{"compound": "AlInZnSe4", "space_group": "I-4, tetragonal", "method": "DFT-PBEsol", "unit cell volume [Å³]": 352.8, "number of formula units Z": 2}
{"compound": "Nb2TeO8", "space_group": "C2/m, monoclinic", "method": "DFT-r2SCAN", "cell volume (Z = 2) [Å³]": 312.0}
{"compound": "rhombohedral LiTi2P3O12", "method": "r2SCAN+rVV10", "unit-cell volume (hexagonal axes, Z = 6) [Å³]": 1301}
{"compound": "ZnNi2Mg", "space_group": "I4/mmm, tetragonal", "method": "DFT-r2SCAN", "unit cell volume (8 atoms) [Å³]": 99.28}